S4 Sn3 Sr1 (Pm) by r2SCAN+rVV10 → B_0 42 GPa
Hf1 O3 (Cmcm), +1% biaxial strain in the (010) plane, other dimensions held by MS0 → conduction-band effective mass 0.96 mₑ
SnGe3Si (Cm), Al substituting for Ge (site 4 of 6), 1 in 18 by DFT (LDA) (remark: doubtful) → substitution energy 0.15 eV
H1 Lu1 Se1 Te1 (Pm), on the lattice of YHTeSe by PET-MAD-S 1.6+D3(BJ) (machine-learned potential) → lowest zone-center optical phonon frequency (negative if imaginary) 46.01 cm^-1
lithium zinc orthogermanate (Pc) by DFT (r2SCAN) → strongest infrared line wavenumber 700 cm^-1, I_IR of the strongest band 334 km/mol, IR intensity summed over all modes 3924 km/mol, highest polar LO phonon frequency 814 cm^-1
Ra4AcIr3O12 (C2/m) by hybrid DFT (HSE06) → maximum absolute local magnetic moment on Ir (atomic-sphere integration) 0.62 μB, maximum absolute local magnetic moment on O (atomic-sphere integration) 0.13 μB
Mg3Ga4Al2 (C2/m) by DFT (r2SCAN) → ⟨V_Bader⟩(Mg) 7.8 Å^3, ⟨V_Bader⟩(Ga) 31.4 Å^3, ⟨V_Bader⟩(Al) 12.7 Å^3
Ga2 La2 Pt1 (C2/m) by DFT (r2SCAN) (remark: metallic, and in good metals electrons carry most of the heat) → B/G 3.31, longitudinal wave speed c_L 3.37 km/s, transverse sound velocity 1.56 km/s, average acoustic velocity 1.76 km/s, characteristic Debye temperature Θ 179 K, lower limit of lattice thermal conductivity 0.42 W/(m·K)
Hg3Mg5S7Se (P3m1), +1% biaxial strain in the (0001) plane by rSCAN → hole effective mass m_h* harmonically averaged over directions 0.444 mₑ
lanthanum copper oxysulfide (P4/nmm), on the lattice of LaCuOSe by DFT (r2SCAN) (remark: without LO-TO splitting) → maximum zone-center phonon frequency (no LO-TO splitting) 446 cm^-1
Al2 In1 N1 P2 (Imm2), at 4 GPa by DFT (r2SCAN) → lowest zone-center optical phonon frequency (negative if imaginary) 129.4 cm^-1, orientation-averaged phonon thermal conductivity at 300 K 34.04 W/(m·K), orientation-averaged phonon thermal conductivity at 300 K for isotopically pure material 34.14 W/(m·K)
F6 Pt1 Sc1 (P-1) by DFT (r2SCAN) → magnetic moment per atom 0.00 μB/atom
Al1 La6 Mg22 (Fm-3m) by DFT (r2SCAN) → ΔH_f -0.10 eV/atom
Ba2 Cd2 Cu2 Te5 (C2/m) by GAM → mean atomic volume 35.6 Å³ per atom
K1 Ni1 O9 P3 (R3) by r2SCAN+U → principal component of the electric field gradient at the potassium site -2.78 ×10²¹ V/m², electric field gradient asymmetry η at the potassium nucleus 0.00, K NQCC (absolute value) 4.06 MHz, highest ν_NQR(K) 2.03 MHz, principal component of the electric field gradient at the nickel site 0.14 ×10²¹ V/m², electric field gradient asymmetry η at the nickel nucleus 0.00
Ba1 Bi1 Ca1 F1 (P4/nmm) by BEEF-vdW → B_0 27 GPa
Al3 H2 K1 O12 Si3 (Cc) by DFT (r2SCAN) → principal component of the electric field gradient at the potassium site 0.30 ×10²¹ V/m², electric field gradient asymmetry η at the potassium nucleus 0.57, K NQCC (absolute value) 0.439 MHz, highest ν_NQR(K) 0.231 MHz
Al2 Cu3 Lu1 (Cmmm) by DFT (r2SCAN) → worst-axis ρ_0λ 12.1 ×10⁻¹⁶ Ω m²
Cs1 N2 Sb1 (Fd-3m), at 2 GPa by OFR2 (remark: doubtful: the gap is so narrow that the bands may be crossed or inverted) → computed smallest direct gap 0.141 eV
indium monophosphide, defect pair of a phosphorus vacancy defect and sulfur at the phosphorus position (Vac_P–S_P) by hybrid DFT (HSE06) (remark: the host may rearrange around S_P–v_P(0)) → total magnetization for charge state q = 0 0 μB
B4C (Cm), neutral B vacancy, site 2a at 0.69 0 0.81, B-rich by DFT (r2SCAN) → formation energy of the unrelaxed defect 2.01 eV, variation of the total magnetic moment 1 μB
Ba2 Ga1 Li1 Se4 (P21/m) by r2SCAN+rVV10 → centre of gravity of the occupied Se 4p states with respect to the top of the valence band -1.73 eV
Cu1 Pd3 Sb4 Sr2 (P-4m2) by DFT (r2SCAN) → unscreened Drude ħω_p 4.20 eV, lowest of the three principal unscreened plasma energies 3.46 eV, energy of the lowest plasmon mode 13.25 eV, LSPR quality factor −ε′/ε″ (λ = 633 nm) 0.71, solar absorptance α_s (opaque) 42 %, daylight transmittance of a 10 nm film 58 %
Ca2 Ga3 Rh4 Zn1 (P-4m2) by DFT (r2SCAN) → mean atoms-in-molecules (AIM) charge on Ca 1.44 e, mean atoms-in-molecules (AIM) charge on Rh -0.95 e, mean atoms-in-molecules (AIM) charge on Zn 0.19 e, mean atoms-in-molecules (AIM) charge on Ga 0.25 e
SnTa2O6 (C2/c) by DFT (r2SCAN) → effective mass of holes at 43° to the bc-plane normal 0.56 mₑ, effective hole mass along a direction tilted 43° from the c axis 2.0 mₑ, m_h* along b 5.7 mₑ
BaGeO3 (C2/c) by DFT (r2SCAN) → computed smallest direct band-gap energy E_g,dir 4.20 eV
MoNi3/AlAs(001) interface by r2SCAN with HSE06 band edges (remark: this method failed its lab check) → n-type Schottky barrier height 1.17 eV, p-type Schottky barrier height 0.82 eV
ScAgP2Se6 (P-31c), sheet, 3 layers by DFT (LDA) (remark: doubtful: the cell may not be fully relaxed) → valence band maximum below the vacuum level 5.75 eV
NaSrFeH6 (F-43m) by hybrid DFT (HSE06) → computed smallest direct band-gap energy E_g,dir 3.37 eV
Ca1 La1 Li1 S3 (Pnma) by DFT (r2SCAN) → Ca NQCC (absolute value) 1.24 MHz, highest ν_NQR(Ca) 0.258 MHz, principal component of the electric field gradient at the lanthanum site -5.08 ×10²¹ V/m², electric field gradient asymmetry η at the lanthanum nucleus 0.75, La NQCC (absolute value) 25.3 MHz, highest ν_NQR(La) 5.10 MHz
Li1 Mg1 Na1 O2 (P3m1) by r2SCAN shifted to the HSE06 gap → direct absorption onset at α = 1 μm⁻¹ 4.70 eV, computed optical absorption onset relative to E_g 0.06 eV, direct absorption onset at α = 10 μm⁻¹ 5.96 eV, α_direct at λ = 589 nm 0.00 per μm, η_max of an ideal 0.5 μm thick solar cell (direct transitions only) 0.0 %
Ge1 Ni1 V2 (P21/m) by DFT (r2SCAN) → ⟨V_Bader⟩(V) 10.8 Å^3, ⟨V_Bader⟩(Ni) 13.2 Å^3, ⟨V_Bader⟩(Ge) 16.2 Å^3